First-principles data

compound  space group  case  observed  functional  remark  result
YBiOSe2  P4/nmm  temperature: 300  -  Boltzmann equation in PET-MAD (on a structure that the potential relaxed and DFT didn't)  -  isotropic average of the lattice thermal conductivity κ_l at 300 K from MLP-based BTE calculations 3.00 W m-1 K-1; largest principal value of the lattice thermal conductivity tensor at 300 K (machine learning interatomic potential, phonon BTE) 4.30 W m-1 K-1; phonon thermal conductivity κ_ph in the direction where it is lowest, from the Boltzmann equation with an ML potential at 300 K 0.40 W m-1 K-1; anisotropy factor κ_lat(max)/κ_lat(min) at T = 300 K from the BTE with MLIP force constants 10.04; average isotopically pure lattice thermal conductivity at 300 K (BTE, machine-learning potential) 3.00 W m-1 K-1; mean relative phonon linewidth at 300 K (BTE, machine-learning potential) 2.7 %
Ca2Zr3S8  R-3m  -  -  DFT (PBEsol)  -  formation energy -1.8 eV per atom
bcc sodium  -  under +6.75% shear between [110] and [001]  unstrained Na (bcc, Im-3m): plasma energy = 5.71 eV (optical)  DFT (PBE)  -  average DOS within approximately ±0.2 eV of the Fermi level 0.458 states/eV per atom; mean Fermi velocity ⟨v_F⟩ 10.71 10⁵ m/s; polarization-averaged intraband plasma energy 6.051 eV; bulk resistivity × MFP, directional mean 13.92 10⁻¹⁶ Ω m²; energy difference ΔE with respect to the unstrained lattice 2.377 meV per atom; τ_shear 0.382 GPa
RuOs3Al8  Immm  -  -  PET-OMAD-S (machine-learned potential)  -  mean atomic volume 14 Å³/atom
CoIr2Pd2  P-3m1  -  -  DFT (r2SCAN)  -  largest local moment 2.20 μ_B; spontaneous magnetization 0.50 T; magnitude of the spin polarization at the Fermi level 25 %; ferromagnetic stabilization energy relative to the lowest competing magnetic order 5.5 meV per magnetic atom
ThTcAl  Imm2  -  -  r²SCAN+rVV10  -  formation energy -0.4 eV per atom
Ba2NCl  R-3m  -  -  HSE06@PBE  -  calculated VBM–CBM gap 2.0 eV
Cu3Au-type PtCu3  -  -  a = 3.682 Å (ordered Cu3Au type)  DFT (PBEsol)  -  ρ_calc 12.96 g/cm3; average nearest-neighbor distance 2.595 Å; unit-cell parameter a 3.670 Å; average Pt-site bond length (12 nearest neighbors) 2.595 Å
Ti2CuAg  Pmma  -  -  optB86b-vdW  -  ρ_calc 7.08 g/cm3; formation energy with respect to competing phases 63 meV per atom; D(E_F) 0.42 per eV per atom
calcium fluoride  P-62m  -  -  PET-OMAD  -  MLIP-predicted thermal pressure coefficient αK_T at 300 K 8.23 MPa/K
ScZrPd  I4mm  -  -  DFT (r2SCAN)  -  ρ_calc 6.76 g/cm3; formation energy with respect to competing phases 117 meV per atom; cohesive energy 5.09 eV per atom; D(E_F) 0.88 per eV per atom
LiNi2N  P4/mbm  -  -  DFT (r2SCAN)  the magnetic order is undecided  net magnetic moment μ 0.0 μ_B/atom